Simulation summary

Bi₂HgFr₄ (space group R3̄m) by r2SCAN+rVV10 -> field gradient Vzz (Bi) 56.4 ×10²¹ V/m², field gradient's asymmetry (Bi) 0.00, quadrupole coupling size (Bi) 575 MHz, highest NQR line (Bi) 95.9 MHz
ZrSeCl (space group Pmmn) by r2SCAN+rVV10 -> field gradient Vzz (Zr) 1.12 ×10²¹ V/m², field gradient's asymmetry (Zr) 0.27, quadrupole coupling size (Zr) 4.75 MHz, highest NQR line (Zr) 1.40 MHz, field gradient Vzz (Se) -0.62 ×10²¹ V/m², field gradient's asymmetry (Se) 0.86
UMnNaSe₄ (space group Imma) by r2SCAN+rVV10 -> field gradient Vzz (Na) -1.04 ×10²¹ V/m², field gradient's asymmetry (Na) 0.04, quadrupole coupling size (Na) 2.62 MHz, highest NQR line (Na) 1.31 MHz, field gradient Vzz (Mn) 2.23 ×10²¹ V/m², field gradient's asymmetry (Mn) 0.89
RhMnZrHf (space group P4mm) by DFT (r2SCAN) -> field gradient Vzz (Hf) 0.25 ×10²¹ V/m², field gradient's asymmetry (Hf) 0.00, quadrupole coupling size (Hf) 20.5 MHz, highest NQR line (Hf) 4.39 MHz, field gradient Vzz (Zr) -0.44 ×10²¹ V/m², field gradient's asymmetry (Zr) 0.00
Cr₈FeMg₃O₁₆ (space group P1) by r2SCAN+U -> field gradient Vzz (Fe) 19.7 ×10²¹ V/m², field gradient's asymmetry (Fe) 0.04
GaMgCa₄ (space group C2/c) by DFT (r2SCAN) -> field gradient Vzz (Mg) -0.52 ×10²¹ V/m², field gradient's asymmetry (Mg) 0.14, quadrupole coupling size (Mg) 2.50 MHz, highest NQR line (Mg) 0.748 MHz, field gradient Vzz (Ga) 9.09 ×10²¹ V/m², field gradient's asymmetry (Ga) 0.56
Ca2ZnGa3 (space group Fmmm) by DFT (r2SCAN) -> field gradient Vzz (Zn) 9.08 ×10²¹ V/m², field gradient's asymmetry (Zn) 0.04, quadrupole coupling size (Zn) 26.8 MHz, highest NQR line (Zn) 8.03 MHz
Ag₅NaCl₈ (space group I4̄) by r2SCAN+rVV10 -> field gradient Vzz (Na) 1.14 ×10²¹ V/m², field gradient's asymmetry (Na) 0.00, quadrupole coupling size (Na) 2.87 MHz, highest NQR line (Na) 1.44 MHz
SnAuTi₄C₂ (space group P6̄m2) by DFT (r2SCAN) -> field gradient Vzz (Sn) -32.2 ×10²¹ V/m², field gradient's asymmetry (Sn) 0.00, field gradient's asymmetry (C) 0.00
ZnSb (zinc monoantimonide) (space group P1̄) by r2SCAN+rVV10 -> field gradient Vzz (Zn) 7.23 ×10²¹ V/m², field gradient's asymmetry (Zn) 0.16, quadrupole coupling size (Zn) 21.3 MHz, highest NQR line (Zn) 6.37 MHz, field gradient Vzz (Sb) 30.0 ×10²¹ V/m², field gradient's asymmetry (Sb) 0.32
HfScTe₄ (space group P2/m) by r2SCAN+rVV10 -> field gradient Vzz (Sc) -1.20 ×10²¹ V/m², field gradient's asymmetry (Sc) 0.32, quadrupole coupling size (Sc) 6.39 MHz, highest NQR line (Sc) 1.35 MHz, field gradient Vzz (Hf) -7.19 ×10²¹ V/m², field gradient's asymmetry (Hf) 0.43
CdMo6S8 (space group R-3) by DFT (r2SCAN) -> field gradient Vzz (Cd) -22.5 ×10²¹ V/m², field gradient's asymmetry (Cd) 0.00, field gradient Vzz (Mo) 2.21 ×10²¹ V/m², field gradient's asymmetry (Mo) 0.33, quadrupole coupling size (Mo) 1.17 MHz, highest NQR line (Mo) 0.345 MHz
C14H32Br6P2Se (space group P-1) by r2SCAN+rVV10 -> field gradient Vzz (P) 10.5 ×10²¹ V/m², field gradient's asymmetry (P) 0.29, field gradient Vzz (Se) -101 ×10²¹ V/m², field gradient's asymmetry (Se) 0.04
AlCu₅Si (space group Cmcm) by DFT (r2SCAN) -> field gradient Vzz (Al) 1.99 ×10²¹ V/m², field gradient's asymmetry (Al) 0.99, quadrupole coupling size (Al) 7.07 MHz, highest NQR line (Al) 1.87 MHz, field gradient Vzz (Si) -2.78 ×10²¹ V/m², field gradient's asymmetry (Si) 0.96
C₈H₁₆Cu₄I₄S₄ (space group P4/n) by r2SCAN+rVV10 -> field gradient Vzz (Cu) -4.32 ×10²¹ V/m², field gradient's asymmetry (Cu) 0.97, quadrupole coupling size (Cu) 23.0 MHz, highest NQR line (Cu) 13.2 MHz, field gradient Vzz (S) -21.9 ×10²¹ V/m², field gradient's asymmetry (S) 0.65
FeCr₂Ti₃P₆O₂₄ (space group P1) by r2SCAN+U -> field gradient Vzz (Fe) -16.1 ×10²¹ V/m², field gradient's asymmetry (Fe) 0.78
Al₂InAgSc₄ (space group R3̄m) by DFT (r2SCAN) -> field gradient Vzz (Al) 0.22 ×10²¹ V/m², field gradient's asymmetry (Al) 0.00, quadrupole coupling size (Al) 0.790 MHz, highest NQR line (Al) 0.237 MHz
RuCdBa₃O₆ (space group R3̄c) by DFT (r2SCAN) -> field gradient Vzz (Ru) 14.8 ×10²¹ V/m², field gradient's asymmetry (Ru) 0.27, quadrupole coupling size (Ru) 165 MHz, highest NQR line (Ru) 48.8 MHz, field gradient Vzz (O) 5.17 ×10²¹ V/m², field gradient's asymmetry (O) 0.89
W₂N₃ (ditungsten trinitride) (space group P6₃/mmc) by r2SCAN+rVV10 -> field gradient Vzz (W) 6.98 ×10²¹ V/m², field gradient's asymmetry (W) 0.00
LuCl₃ (lutetium chloride) (space group C2/m) by r2SCAN+rVV10 -> field gradient Vzz (Lu) 2.51 ×10²¹ V/m², field gradient's asymmetry (Lu) 0.21, quadrupole coupling size (Lu) 212 MHz, highest NQR line (Lu) 45.2 MHz
ordered NaIn₁.₅Ga₀.₅Br₃ (space group C2/m) by r2SCAN+rVV10 -> field gradient Vzz (Na) -0.22 ×10²¹ V/m², field gradient's asymmetry (Na) 0.54, quadrupole coupling size (Na) 0.560 MHz, highest NQR line (Na) 0.293 MHz, field gradient Vzz (Ga) 1.74 ×10²¹ V/m², field gradient's asymmetry (Ga) 0.04
In₄HgI₂Br₂ (space group C2/m) by r2SCAN+rVV10 -> field gradient Vzz (I) -14.8 ×10²¹ V/m², field gradient's asymmetry (I) 0.49, quadrupole coupling size (I) 247 MHz, highest NQR line (I) 71.0 MHz, field gradient Vzz (Br) 8.56 ×10²¹ V/m², field gradient's asymmetry (Br) 0.23
C16H11ClO2 (space group P-1) by r2SCAN+rVV10 -> field gradient Vzz (Cl) 34.2 ×10²¹ V/m², field gradient's asymmetry (Cl) 0.08, quadrupole coupling size (Cl) 67.5 MHz, highest NQR line (Cl) 33.8 MHz
Pd7GeP2 (space group I4/mmm) by DFT (r2SCAN) -> field gradient Vzz (Ge) 0.26 ×10²¹ V/m², field gradient's asymmetry (Ge) 0.00, quadrupole coupling size (Ge) 1.23 MHz, highest NQR line (Ge) 0.204 MHz, field gradient Vzz (P) -0.16 ×10²¹ V/m², field gradient's asymmetry (P) 0.00